Calculated properties

| formula | symmetry | functional | result |
|---|---|---|---|
| InMg2 | P6_3/mmc, No. 194 | the learned potential PET-MAD, at its own relaxed structure and not DFT's | mean atomic volume of the MLFF-optimized structure 22.23 A^3/atom; formation energy ΔEf with structures relaxed and evaluated by a machine-learned interatomic potential -0.113 eV per atom; ML-potential decomposition energy (negative if stable, all structures relaxed with the same potential) 31 meV atom⁻¹ |
| selenious anhydride | P4_2/mbc, No. 135 | r²SCAN | total magnetic moment per atom 0.00 μB per atom |